| crystal | space group | case | theory | remark | result |
|---|---|---|---|---|---|
| film of tetragonal AgAlS2(101) on cubic Ge(110) | - | - | r2SCAN+rVV10 | - | separation work 1.05 J m⁻²; shortest distance across the interface 2.33 Å; interface dipole 0.299 eV |
| Ag2BaGeSSe3 | Cm, #8 | - | r2SCAN+rVV10 | - | electron density-of-states effective mass 0.19 m0; conduction-band effective DOS at 300 K 2.1e+18 cm⁻³; splitting between the lowest and second-lowest conduction bands 2.08 eV; hole eff. mass 0.47 m0; m_dh* 0.49 m0; effective density of states for holes at T = 300 K 8.5e+18 cm⁻³ |
| Mo5NbW6 | Immm, #71 | - | r2SCAN meta-GGA | - | rigidity modulus 139 GPa; elastic modulus 359 GPa; Poisson ratio (ν) 0.29; volumetric mass density 14.6 g/cm^3; bulk modulus under hydrostatic loading 288 GPa; elastic anisotropy index Aᵁ 0.12 |
| NH4PdCl3 | P-4m2 | - | r2SCAN meta-GGA | - | V/N 14 Å3/atom |
| AlFeHfIr | F-43m, #216 | hole transport | r2SCAN + spin-orbit coupling | The undoped crystal's own electrons and holes change the coefficient by 10 μV/K or more up to 10¹⁹ per cm³ at 600 K and up to 10²⁰ at 900 K, and the second set's often at heavier doping and lower temperature too. Those values hang on the gap, and on giving electrons and holes the same relaxation time. HSE06 gives these bands a gap of 1.40 eV | thermoelectric power at 900 K and a carrier density of 1e+18 cm⁻³ 59 μV/K; thermoelectric power at 900 K and a carrier density of 1e+19 cm⁻³ 130 μV/K; thermoelectric power at 900 K and a carrier density of 1e+20 cm⁻³ 214 μV/K; thermoelectric power at 900 K and a carrier density of 1e+21 cm⁻³ 114 μV/K |
| BaBPO5 (barium borophosphate) | P3221, #154 | Be(B), in the growth regime where the defect forms most readily | r2SCAN with HSE06 band edges | further charges may be stable | ΔH_f (E_F = E_VBM + E_g/2) -0.92 eV |
| OsCl4 (osmium tetrachloride) | Cmmm, #65 | Bi(Os), 1/6 substitution | HSE06+D3(BJ) | doubtful: it includes the strain energy of another functional's geometry | energy of substitution -0.9 eV |
| La3Pd4Cu2 | C2/m | - | r2SCAN meta-GGA | - | C44 15.9 GPa; C55 27.4 GPa; C66 16.2 GPa; C15 -10.7 GPa; C25 -24.9 GPa; C35 -10.3 GPa |
| F6FeHf | R-3m, #166 | - | DFT (PBEsol) | - | degree of spin polarisation around E_F -100 %; largest local magnetic moment (spin contribution) 3.550 μ_B |
| CdIn2GeN4 | I-42m | - | r2SCAN meta-GGA | - | V/N 14 Å3/atom |
| Cl6KLiPt | P312, #149 | - | r2SCAN meta-GGA | - | r2SCAN E_g w/o SOC 2.36 eV |
| CdGeTe | P3m1, #156 | - | rVV10 | - | single-crystal elastic constant C13 21.64 GPa; single-crystal elastic constant C33 38.72 GPa; single-crystal elastic constant C44 18.20 GPa; polycrystalline Poisson's ratio ν (Hill average) 0.270; longitudinal acoustic velocity (polycrystalline average) 2.746 km/s; polycrystalline transverse sound velocity 1.542 km/s |